DFT results

We ran r2SCAN on TiTaNb₂N₄ [P4mm] and found that its cell volume is 83.46 Å³ and its number of atoms in the cell is 8.

We ran r2SCAN on BaSrCoVO₆ [F4̄3m] and found that its cell volume (40 atoms) is 455.3 Å³.

When CaLaCu₂Si₄ [Amm2] is calculated with r2SCAN, the cell volume is 290.7 Å³ and the number of formula units Z is 2.

We ran PBE+D3(BJ) on HfSTe [P6₃mc] and found that its cell volume (6 atoms) is 151.0 Å³.

We ran LDA on PtRh [Pmmn] and found that its cell volume is 56.02 Å³ and its number of atoms in the cell is 4.

When ZnCu3 [Fm-3m] is calculated with MACE-MPA-0 (machine-learned potential), the cell volume is 201.1 Å³ and the number of atoms in the cell is 16.

When SrMn₃O₆ [Cc] is calculated with r²SCAN+U, the cell volume is 488.0 Å³, the number of atoms in the cell is 40 and the volume per atom is 12.20 Å³.

We ran HSE12s on V5Cr [Cmmm] (remark: doubtful: it relaxed to a cell whose proportions differ from the given one's by over 8%) and found that its cell volume (12 atoms) is 151.7 Å³.

When ScMn₆Sn₆ [P6/mmm] is calculated with PBE, the cell volume is 226.5 Å³ and the number of formula units Z is 1.

When MgTe [F-43m] is calculated with SevenNet-0 (machine-learned potential), the cell volume (8 atoms) is 276.0 Å³ and the volume per atom is 34.51 Å³.

We ran r²SCAN+rVV10 on Ni₂CuIn₅ [Imm2] and found that its cell volume (Z = 2) is 309.2 Å³.

We ran PET-OMat-S (machine-learned potential) on LaLuAl₂O₆ [I4̄2m] and found that its cell volume (20 atoms) is 211.8 Å³.

We ran PBE on Sb₂O₂(SO₄) [I4̄2d] and found that its cell volume is 724.7 Å³ and its number of atoms in the cell is 36.

When NaTlSe₃ [Cm] is calculated with r2SCAN (remark: doubtful: it relaxed to a cell whose proportions differ from the given one's by over 8%), the cell volume is 290.5 Å³ and the number of atoms in the cell is 10.

When W₂SSe₃ [P3m1] is calculated with LDA, the cell volume is 113.0 Å³ and the number of formula units Z is 1.

When ZnHfSe₃ [Cmc2₁] is calculated with HSE06+D3, the cell volume is 468.0 Å³ and the number of atoms in the cell is 20.

We ran LDA on Sr₄Sb₂S [I4/mmm] and found that its cell volume is 481.9 Å³, its number of atoms in the cell is 14 and its volume per atom is 34.42 Å³.

When BaTi₄N₄ [Cmmm] is calculated with r2SCAN, the cell volume (Z = 2) is 281.5 Å³.

When Fe₄CoGa₂ [R3̄m] is calculated with PBEsol, the cell volume (hexagonal axes, 21 atoms) is 239.6 Å³.

When ScCo₂Ga [Fm3̄m] is calculated with r2SCAN, the cell volume is 205.9 Å³ and the number of formula units Z is 4.

When MoFe₂ScN [P4/mmm] is calculated with HSE06, the cell volume is 66.30 Å³ and the number of atoms in the cell is 5.

We ran r2SCAN on Li₃Ca₂SbO₆ [Fddd] and found that its cell volume is 1120 Å³, its number of atoms in the cell is 96 and its volume per atom is 11.67 Å³.

We ran PBEsol on Hf₃RuN₄ [Cmmm] and found that its cell volume is 179.1 Å³ and its number of atoms in the cell is 16.

When Cd₃Se₂Te [Imm2] is calculated with B3LYP, the cell volume is 389.8 Å³ and the number of atoms in the cell is 12.

When CuAu-ordered AlGaAs2 [P-4m2] is calculated with PBE, the cell volume is 94.61 Å³ and the number of formula units Z is 1.

When CdMg₃Zn₄Se₈ [P3m1] is calculated with r²SCAN+rVV10, the cell volume is 391.3 Å³, the number of atoms in the cell is 16 and the volume per atom is 24.46 Å³.

We ran LDA on Cd₂Ge [Fm3̄m] and found that its cell volume is 263.9 Å³ and its number of atoms in the cell is 12.

We ran HSE06+D3 on C₂HgN₂ [I4̄2d] and found that its cell volume (Z = 8) is 834.6 Å³.

When Ta2ZnBr2Cl4 [C2/m] is calculated with rev-vdW-DF2, the cell volume is 390.5 Å³ and the number of formula units Z is 2.

We ran r2SCAN on YTaGe [I4/mmm] and found that its cell volume is 253.3 Å³, its number of formula units Z is 4 and its volume per atom is 21.11 Å³.

We ran MACE-MPA-0 (machine-learned potential) on Pt2GaAl2 [P3m1] and found that its cell volume is 81.53 Å³ and its number of atoms in the cell is 5.

When ScCuOS [P4/nmm] is calculated with HSE06, the cell volume is 109.4 Å³ and the number of atoms in the cell is 8.